DFT results

Calculations on Th2PaPuSe4 (space group P2/m, monoclinic) with r²SCAN+rVV10 yield a cell volume V of 201.6 Å³ and a number of formula units Z of 1.
Calculations on SrAlGaS4 (space group I222, orthorhombic) with DFT-LDA yield a volume of the conventional unit cell (Z = 2) of 308.1 Å³ and a volume per atom of 22.01 Å³.
With DFT (PBE), we obtain for zinc-blende ZnS (space group F-43m) a volume of the conventional unit cell of 161.4 Å³ and a number of formula units Z of 4.
With r2SCAN meta-GGA, we obtain for La2MgNi2 (space group Immm, orthorhombic) a unit cell volume of 223.3 Å³, a number of formula units Z of 2 and a volume per atom of 22.33 Å³.
With PET-OMAD-S (machine-learned potential), we obtain for Pb2Zn5S7 (space group R3m) a unit cell volume (hexagonal axes, Z = 3) of 941.7 Å³ and a volume per atom of 22.42 Å³.
Calculations on fluorite-type manganous fluoride with DFT (PBE) yield a cell volume of 142.9 Å³ and a number of formula units Z of 4.
Calculations on ordered MnAl0.75In0.25 (space group I4/mmm, tetragonal) with MACE-MPA-0 (machine-learned potential) (remark: doubtful: it relaxed to a cell whose proportions differ from the given one's by over 8%) yield a unit-cell volume of 230.0 Å³ and a number of atoms in the cell of 16.
Calculations on hcp rhenium (space group P6_3/mmc, hexagonal) with EAM (force field) yield a unit-cell volume of 29.42 Å³ and a number of atoms in the cell of 2.
With r2SCAN meta-GGA, we obtain for CaHf2(CN2)2N2 (space group R-3m, rhombohedral) a unit cell volume (hexagonal axes) of 424.7 Å³ and a number of atoms in the cell of 33.
With HISS, we obtain for ordered LiIn0.5Al0.5Se2 (space group I-4, tetragonal) a conventional cell volume (16 atoms) of 390.4 Å³.
Calculations on C22H24N2O6S (space group P1, triclinic) with r²SCAN+rVV10 yield a conventional cell volume (Z = 1) of 518.1 Å³.
With rVV10, we obtain for MgAg2 (space group Fd-3m) a volume of the unit cell (24 atoms) of 483.5 Å³ and a volume per atom of 20.15 Å³.
Calculations on ordered AlP0.5As0.5 (space group P-4m2, tetragonal) with PET-MAD-S 1.6 (machine-learned potential) yield a cell volume V of 86.81 Å³, a number of atoms in the cell of 4 and a volume per atom of 21.70 Å³.
With DFT (PBEsol), we obtain for CaLa2Zn (space group Immm, orthorhombic) a cell volume (Z = 2) of 238.2 Å³ and a volume per atom of 29.77 Å³.
With PET-OMAD-S (machine-learned potential), we obtain for Au3Ag (space group I4/mmm, tetragonal) a volume of the conventional unit cell of 134.9 Å³ and a number of formula units Z of 2.
Calculations on Ba2ZrTiO6 (space group Fm-3m, cubic) with r2SCAN meta-GGA yield a volume of the unit cell of 550.5 Å³ and a number of formula units Z of 4.
Calculations on ZnSc2Se4 (space group Fd-3m, cubic) with r²SCAN+rVV10 yield a unit cell volume (Z = 8) of 1317 Å³ and a volume per atom of 23.52 Å³.
With r2SCAN meta-GGA, we obtain for Ti4NiZn (space group P4/mmm, tetragonal) a volume of the unit cell of 91.50 Å³ and a number of atoms in the cell of 6.
Calculations on MnPt (space group P4/mmm) with DFT-LDA yield a unit cell volume (Z = 1) of 26.96 Å³.
Calculations on LaCr2Tl2Al8 (space group Cmcm, orthorhombic) with DFT (PBE) yield a cell volume (Z = 4) of 975.0 Å³.
Calculations on RbHf4Ta2N9 (space group P-1, triclinic) with r2SCAN meta-GGA yield a cell volume (16 atoms) of 259.4 Å³.
Calculations on K5U2Cl12 (space group C2/m, monoclinic) with r²SCAN+U yield a conventional cell volume (38 atoms) of 1089 Å³.
With r²SCAN+U, we obtain for Sr7Mn4O15 (space group I4/mmm) a cell volume V of 649.5 Å³ and a number of formula units Z of 2.
With rev-vdW-DF2, we obtain for AlBN2 (space group Pmm2, orthorhombic) a cell volume (16 atoms) of 187.3 Å³.
Calculations on delta-titanium(II) hydride (space group Fm-3m, cubic) with r2SCAN meta-GGA yield a unit cell volume of 85.45 Å³ and a number of atoms in the cell of 12.
Calculations on BaIr2Sn2 (space group I4/mmm, tetragonal) with SevenNet-l3i5 (machine-learned potential) yield a cell volume of 249.6 Å³ and a number of atoms in the cell of 10.
Calculations on RuCuAl6 (space group Fm-3m, cubic) with DFT-LDA yield a conventional cell volume (32 atoms) of 444.2 Å³ and a volume per atom of 13.88 Å³.
Calculations on La3P2Se (space group Immm, orthorhombic) with r2SCAN meta-GGA yield a unit cell volume (Z = 2) of 336.7 Å³ and a volume per atom of 28.06 Å³.
With r2SCAN meta-GGA, we obtain for Cu2CdGeS2Te2 (space group Fmm2, orthorhombic) a conventional cell volume (32 atoms) of 766.8 Å³ and a volume per atom of 23.96 Å³.
With vdW-DF2, we obtain for Ir3Ge7-type trimolybdenum heptaantimonide a cell volume of 1005 Å³ and a number of atoms in the cell of 40.
With r²SCAN+rVV10+SOC, we obtain for ordered MgAl2.5In0.5 (space group C222, orthorhombic) a volume of the unit cell of 292.6 Å³ and a number of atoms in the cell of 16.
With r2SCAN meta-GGA, we obtain for Mo3Ge (space group P4_2/nbc, tetragonal) a volume of the conventional unit cell (Z = 8) of 494.1 Å³.